DFT results

Compound, Symmetry, Method, Remark, Relative energy vs. I4̄2d ordering [meV/atom]
ordered Mg₀.₅Zn₀.₅Se, Aem2, PBEsol+D3(BJ), doubtful: it includes the strain energy of another functional's geometry, -0.566